We ran PBEsol on K2AuAs [Cmcm] (remark: without LO-TO splitting) and found that its ω_max(Γ) is 215 cm^-1.